First-principles data

compound & symmetry & case & theory & remark & result \\
\hline
Au$_3$Rb$_5$O$_2$ & Pbam, orthorhombic & - & r²SCAN+rVV10 & - & effective mass of electrons 0.69 m₀ \\
Ru$_6$NbY$_5$ & Immm, orthorhombic & - & r²SCAN & - & mean Bader atomic volume of yttrium 14.1 Å3; mean Bader atomic volume of niobium 14.6 Å3; mean Bader atomic volume of ruthenium 23.5 Å3 \\
C$_{13}$H$_{16}$N$_2$O$_3$Pd & P-1, triclinic & - & r²SCAN+SOC & - & valence-band spin splitting Δ$_v$ 0.00 meV; α (VB spin splitting) 0.00 eV Å; conduction-band spin splitting Δ$_c$ 0.00 meV; spin-splitting coefficient α$_{CB}$ 0.00 eV Å \\
Ca3Ga3Al & C2/m & - & r²SCAN & - & width of the photon-energy range with hyperbolic dispersion 0.00 eV; ⟨ε$_2$^inter⟩ (800–2500 nm) 27 \\
HgRuF6 & P-1 & - & HSE & - & calculated min. direct gap 2.10 eV \\
β-Sn & I41/amd & +0.8% biaxial strain in the (100) plane & r²SCAN & - & lowest optical-branch frequency at the BZ center (negative for an imaginary mode) 48.68 cm⁻¹ \\
Ga$_6$ZnBa & P4/mmm, tetragonal & - & r²SCAN & - & unscreened plasma energy of the conduction electrons 5.26 eV; smallest principal Drude plasma energy ħω_p 3.55 eV; lowest plasmon frequency 12.46 eV; Q$_{LSP}$ (−ε′/ε″) at 633 nm 0.16; percentage of solar radiation absorbed by an opaque slab 33 %; light transmittance τ$_v$ of a 10 nm layer 20 % \\
GaScAg$_2$S$_4$ & I-42m, tetragonal & - & GGA-PBEsol & - & arithmetic mean of the Voigt and Reuss shear moduli 10.84 GPa; Hill-averaged Young's modulus 30.93 GPa; elastic stiffness constant C$_{11}$ 82.38 GPa; elastic stiffness constant C$_{12}$ 74.15 GPa; elastic stiffness constant C$_{13}$ 61.56 GPa \\
C$_5$H$_9$CuNO$_5$ & P-1, triclinic & - & HSE & - & calculated energy gap 3.65 eV \\
Hg$_2$TlNaCl$_8$ & P-1, triclinic & - & r²SCAN+rVV10 & - & nearest-neighbour bond length d(Hg–Cl) 2.37 Å; nearest-neighbour bond length d(Tl–Cl) 2.53 Å; nearest-neighbour bond length d(Na–Cl) 2.74 Å \\
rock-salt SrSe & Fm-3m & N on Se's site, in the growth that favours it most & r²SCAN+rVV10 with HSE06 band edges & - & formation energy (E$_F$ = E$_g$/2) 1.63 eV \\
Mg$_4$Fe$_3$GaO$_{16}$B$_4$ & Pm, monoclinic & - & r²SCAN+U & - & min. optical phonon freq. 97 cm⁻¹ \\
R-3c Zr$_3$O (0001) grown on R-3m MgAl$_2$Se$_4$ (0001) & - & - & r²SCAN+rVV10 & - & shortest distance across the interface 2.69 Å; interface dipole barrier 0.751 eV \\
Ba$_5$Si$_3$(112) surface & P4/ncc, tetragonal & Ba termination above Ba and Ba & r²SCAN & - & outward displacement of the outermost Ba atoms relative to the slab centre -0.12 Å \\
NbRu2Ir & P4/mmm & - & r²SCAN & - & volume-normalized absorption cross section of a small nanosphere in water (400–700 nm) 6.6 μm²/μm³; volume-normalized absorption cross section of a small nanosphere in water (700–1350 nm) 4.0 μm²/μm³ \\
Co$_9$LaSi$_4$ & I4/mcm, tetragonal & - & r²SCAN & - & ρ 7.49 g cm⁻³; formation energy ΔE$_{cp}$ relative to the most competing phases -15 meV atom⁻¹; cohesive energy (E$_{coh}$) 5.04 eV atom⁻¹; total DOS at the Fermi energy 0.39 per eV per atom \\
CuKFCl$_2$(100) surface & I4/mcm, tetragonal & 10.5 Å thick layer & r²SCAN & - & average DOS within approximately ±0.2 eV of the Fermi level 0.224 states/eV per atom \\
AgPdCa & Imma, orthorhombic & keeping the CaPdCu lattice & r²SCAN & - & average DOS within approximately ±0.2 eV of the Fermi level 0.275 states/eV per atom; direction-averaged ω$_p$ 4.653 eV; product of resistivity and electron mean free path, averaged over directions 17.86 10⁻¹⁶ Ω m² \\
Ba2MgCl6 & P-62m & - & PET-OMat-S (machine-learned potential) & - & lowest optical-branch frequency at the BZ center (negative for an imaginary mode) -56.14 cm⁻¹ \\
Al$_4$PtBaGe$_2$ & R-3m, rhombohedral & - & r²SCAN & - & nearest-neighbour bond length d(Pt–Al) 2.55 Å; nearest-neighbour bond length d(Al–Ge) 2.58 Å; nearest-neighbour bond length d(Ba–Ge) 3.32 Å \\
Ca4ZrTi3Si4O20 & P-1 & (01-1) surface, ending in O over O and Ca2Si2O2 & r²SCAN & - & surface formation energy 1.34 J m⁻² \\
CaSrSi & F-43m, cubic & - & PET-OMat-S (machine-learned potential) & - & formation enthalpy -0.39 eV atom⁻¹ \\
MnZnGe$_2$O$_6$ & C2/c, monoclinic & - & r²SCAN+U & - & cell volume per atom 12.3 Å^3/atom \\
C$_{10}$H$_6$Cl$_2$N$_4$ & P-1, triclinic & - & rVV10 & - & calculated smallest direct gap 1.615 eV \\
Heusler MnRh$_2$Ge(111) surface & - & Mn termination above Rh & r²SCAN & - & E$_{vac}$ − E$_F$ 3.79 eV \\
MoNbSe$_4$ & P-3m1, trigonal & - & HSE & - & calculated energy gap 0.00 eV \\
FeZrCl6 & C2/c & - & r²SCAN+U+rVV10 and HSE06 & has imaginary modes & high-frequency relative permittivity 3.35; RI 1.83; birefringence 0.160; optical reflectivity at photon energies below E$_g$ 0.086; clamped-ion polarisability 21.0 Å³ per formula unit; highest infrared-active longitudinal optical mode frequency 359 cm⁻¹ \\
ZnMg$_2$As$_2$ & Ibam, orthorhombic & - & HSE & doubtful & calculated smallest direct gap 0.393 eV \\
TaGaSrO$_5$ & C2/c, monoclinic & - & r²SCANh & - & calculated min. direct gap 5.15 eV; calculated E$_g$ (with SOC) 5.04 eV; ρ 6.40 g cm⁻³; formation energy ΔE$_{cp}$ relative to the most competing phases -6 meV atom⁻¹ \\
PtNi$_4$W & F-43m, cubic & - & r²SCAN & - & absolute value of the spin moment μ$_S$ at the Ni site (SOC included) 0.35 μB; total spin magnetic moment with spin-orbit coupling 1.26 μB per formula unit \\
Sr$_6$FeC$_2$N$_7$ & P2$_1$2$_1$2, orthorhombic & - & r²SCAN & - & elastic shear modulus 29.0 GPa; Young's modulus E 75.3 GPa; Poisson's ratio ν 0.30; ρ 4.16 g cm⁻³; hydrostatic bulk modulus 61.0 GPa; A^U 0.18 \\
Ba4LaMg5 & P4/mmm & - & r²SCAN & - & lanthanum site moment 0.12 μB \\